- HfSnO4 [P2/c]: DFT-HSE06 net moment per formula unit 0.00 μB